Na₂LaBiS₄ (#5) by HSE06+D3 → theoretical minimum direct band gap 1.99 eV, volumetric mass density 4.65 g cm⁻³
Ir3Sn2S2 (R-3m) by PBEsol → bulk modulus B_0 135 GPa
fcc Ir (#225), -3% equibiaxial strain in (001) by r2SCAN → intrinsic resistivity at 300 K 4.2 micro-ohm cm [experiment: unstrained Ir (ccp, Fm-3m): resistivity = 4.71 μΩ cm (273 K)]
antifluorite Li₂S (#225), [111] axis strained by -3%, remaining dimensions unchanged by GW (G0W0@PBE) → theoretical minimum direct band gap 6.202 eV